When intermetallic MgAgAu2 (Fm-3m, #225) is calculated with DFT (r2SCAN), the energy above hull is 22 meV/atom, the cohesive energy is 3.20 eV/atom, the states at Fermi level is 0.27 per eV per atom, the unenhanced Sommerfeld coefficient is 2.52 mJ/(mol K²), the density is 12.5 g/cm³ and the formation energy with spin-orbit coupling is -0.337 eV/atom.

We ran PBEsol+DMFT on intermetallic TiCu4 (I4/m, #87) and found that its electronic heat capacity coefficient γ is 7.125 mJ/(mol K²).

When amorphous indium gallium silicon oxide (Ga/(In+Ga+Si) = 0.33, Si/(In+Ga+Si) = 0.1) is calculated with r²SCAN+rVV10 (remark: a learned potential made the glass), the vibrational entropy at 300 K is 2.48 k_B per atom and the zero-point energy is 68.8 meV/atom.

We ran DFT (r2SCAN) on hafnium titanium carbide (HfTi2C) (Cmmm, #65) and found that its energy above hull is 77 meV/atom, its cohesive energy is 6.34 eV/atom, its states at Fermi level is 0.72 per eV per atom, its unenhanced Sommerfeld coefficient is 6.84 mJ/(mol K²), its density is 7.61 g/cm³ and its formation energy with spin-orbit coupling is -0.500 eV/atom.

We ran PBEsol+DMFT on intermetallic Ti2MoAl (Fm-3m, #225) and found that its electronic heat capacity coefficient γ is 8.660 mJ/(mol K²).

We ran DFT (r2SCAN) on lithium cerium uranium nitride (Li6CeU2N6) (P-3, #147) and found that its energy above hull is 2 meV/atom, its cohesive energy is 4.68 eV/atom, its states at Fermi level is 0.34 per eV per atom, its unenhanced Sommerfeld coefficient is 12.2 mJ/(mol K²), its density is 6.83 g/cm³ and its formation energy with spin-orbit coupling is -1.161 eV/atom.

When Sc2GeSe (Pmmn, #59) is calculated with DFT (r2SCAN), the energy above hull is 8 meV/atom, the cohesive energy is 5.03 eV/atom, the states at Fermi level is 0.15 per eV per atom, the unenhanced Sommerfeld coefficient is 1.36 mJ/(mol K²) and the density is 4.80 g/cm³.

We ran DFT (r2SCAN) on intermetallic Ca3Pd2Pt7 (R-3m, #166) and found that its energy above hull is 0.0 meV/atom, its cohesive energy is 5.34 eV/atom, its states at Fermi level is 0.50 per eV per atom, its unenhanced Sommerfeld coefficient is 14.2 mJ/(mol K²), its density is 12.84 g/cm³ and its formation energy with spin-orbit coupling is -0.800 eV/atom.